Calculated properties

1. rhombohedral La3Rh7Pd2 in R-3m: r²SCAN absorption of a small sphere in water (400 to 700 nm) 13 μm²/μm³, absorption of a small sphere in water (700 to 1350 nm) 3.7 μm²/μm³
2. proustite (silver thioarsenite): r2SCAN + SOC undoped Seebeck coefficient (900 K) 5 μV/K
3. Cu2InGaTe2Se2 in C2, Mg on In's site: HSE transition level above valence band (0/-1) 0.03 eV, transition level below conduction band (0/-1) 0.94 eV
4. EuPt4B in P6/mmm: r²SCAN interband ε2 (3 eV) 14, interband ε2 (5 eV) 5.6
5. trigonal Ba6PtRu2O12Cl2 in P-3m1: r2SCAN + SOC orbital moments (spins along a, Pt) -0.006 μB
6. tetragonal LaScPt2Zn in I-4m2: r²SCAN calculated band gap with spin-orbit coupling 0.00 eV
7. monoclinic Na5USe5 in C2/m: r2SCAN+rVV10 magnetic moment 0.00 μB per atom
8. LaNiAuSi2 in I-4m2: r²SCAN plasma frequency 4.90 eV, rms Fermi velocity 6.23 ×10⁵ m/s, resistivity times mean free path 13.0 ×10⁻¹⁶ Ω m², lowest plasma frequency 4.44 eV, highest plasma frequency 5.72 eV, resistivity times mean free path along best axis 9.71 ×10⁻¹⁶ Ω m²
9. NaFeI4 in I-4: r2SCAN+U+rVV10 distance to the next valence band of its spin 0.00 eV
10. LaPdSn2 in Cmcm: HSE12+SOC volume 24.9 Å³ per atom
11. Sr3Au on top of ZrO2: r²SCAN (remark: a learned potential made the glass) work function of the parted electrode 2.60 eV
12. rhombohedral ordered MgSe0.5S0.5 in R-3m, F dopant on a S site (FS): r2SCAN with HSE06 band edges unpaired electrons (charge +1) 0.00, unpaired electrons (charge 0) 1